{"formula": "orthorhombic CoCuHf", "sg": "Cmcm", "xc": "r²SCAN", "energy above the ground-state hull [meV per atom]": 105, "cohesive energy [eV atom⁻¹]": 5.18, "D(E_F) [per eV per atom]": 0.73, "unrenormalized Sommerfeld coefficient γ_0 [mJ/(mol K²)]": 5.16, "crystallographic density D_x [g/cc]": 11.78, "DFT+SOC formation energy [eV atom⁻¹]": -0.193}
{"formula": "tetragonal Mn2TaZr", "sg": "P4/mmm", "xc": "r²SCAN", "energy above the ground-state hull [meV per atom]": 153, "cohesive energy [eV atom⁻¹]": 5.00, "D(E_F) [per eV per atom]": 0.56, "unrenormalized Sommerfeld coefficient γ_0 [mJ/(mol K²)]": 5.24, "crystallographic density D_x [g/cc]": 10.53, "DFT+SOC formation energy [eV atom⁻¹]": 0.016}
{"formula": "Sr2Sc2Bi2S", "sg": "I4/mmm", "xc": "r2SCAN+rVV10", "energy above the ground-state hull [meV per atom]": 46, "cohesive energy [eV atom⁻¹]": 4.22, "D(E_F) [per eV per atom]": 0.69, "unrenormalized Sommerfeld coefficient γ_0 [mJ/(mol K²)]": 11.41, "crystallographic density D_x [g/cc]": 5.81, "DFT+SOC formation energy [eV atom⁻¹]": -1.272}
{"formula": "Sc3Rh2PdSn3", "sg": "P-62m", "xc": "r²SCAN", "energy above the ground-state hull [meV per atom]": 17, "cohesive energy [eV atom⁻¹]": 4.99, "D(E_F) [per eV per atom]": 0.25, "unrenormalized Sommerfeld coefficient γ_0 [mJ/(mol K²)]": 5.31, "crystallographic density D_x [g/cc]": 7.87, "DFT+SOC formation energy [eV atom⁻¹]": -0.890}
{"formula": "Li3Ce2MnS6", "sg": "C2/m", "xc": "r²SCAN", "energy above the ground-state hull [meV per atom]": 36, "cohesive energy [eV atom⁻¹]": 4.55, "D(E_F) [per eV per atom]": 0.83, "unrenormalized Sommerfeld coefficient γ_0 [mJ/(mol K²)]": 23.5, "crystallographic density D_x [g/cc]": 3.72}
{"formula": "tetragonal Au2HfZr", "sg": "P4mm", "xc": "r²SCAN", "energy above the ground-state hull [meV per atom]": 1, "cohesive energy [eV atom⁻¹]": 5.32, "D(E_F) [per eV per atom]": 0.50, "unrenormalized Sommerfeld coefficient γ_0 [mJ/(mol K²)]": 4.68, "crystallographic density D_x [g/cc]": 14.05, "DFT+SOC formation energy [eV atom⁻¹]": -0.613}
{"formula": "orthorhombic Li13Si4", "sg": "Pbam", "expt.": "density = 1.24 g/cm³", "xc": "r²SCAN", "energy above the ground-state hull [meV per atom]": 0.0, "cohesive energy [eV atom⁻¹]": 2.57, "D(E_F) [per eV per atom]": 0.12, "unrenormalized Sommerfeld coefficient γ_0 [mJ/(mol K²)]": 4.6, "crystallographic density D_x [g/cc]": 1.27}
{"formula": "orthorhombic AlAu3Zn", "sg": "Cmcm", "xc": "r²SCAN", "energy above the ground-state hull [meV per atom]": 42, "cohesive energy [eV atom⁻¹]": 3.31, "D(E_F) [per eV per atom]": 0.23, "unrenormalized Sommerfeld coefficient γ_0 [mJ/(mol K²)]": 2.70, "crystallographic density D_x [g/cc]": 14.07, "DFT+SOC formation energy [eV atom⁻¹]": -0.256}